Task: estimate the HSE result for Y on La's site in amorphous La2Hf2O7 (mean over sites) (remark: this method missed its lab check; a learned potential made the glass; only 2 of 6 sites gave a value).
Answer: Et − EV, vertical transition -1 → 0 3.52 eV and vertical charge transition level below the CBM, charge -1 to 0 1.77 eV

Q: What does HSE give for bromine in an interstitial position in a-Zr–Al–O (18.2 at.% Zr, 18.2 at.% Al and 63.6 at.% O) (mean over sites) (remark: this method missed its lab check; a learned potential made the glass)?
A: The Et − EV, vertical transition +1 → 0 is 4.70 eV, the vertical charge transition level below the CBM, charge +1 to 0 is 0.65 eV, the Et − EV, vertical transition 0 → -1 is 3.37 eV and the vertical charge transition level below the CBM, charge 0 to -1 is 1.91 eV.

Task: estimate the HSE result for chlorine in an interstitial position in a-Al–O (40 at.% Al and 60 at.% O) (mean over sites) (remark: this method missed its lab check; a learned potential made the glass).
Answer: Et − EV, vertical transition +1 → 0 5.44 eV, vertical charge transition level below the CBM, charge +1 to 0 0.05 eV, Et − EV, vertical transition 0 → -1 3.40 eV and vertical charge transition level below the CBM, charge 0 to -1 2.07 eV

Q: What does HSE give for chlorine in an interstitial position in a-Zr–Si–O (16.7 at.% Zr, 16.7 at.% Si and 66.7 at.% O) (mean over sites) (remark: this method missed its lab check; a learned potential made the glass)?
A: The Et − EV, vertical transition 0 → -1 is 3.73 eV and the vertical charge transition level below the CBM, charge 0 to -1 is 1.84 eV.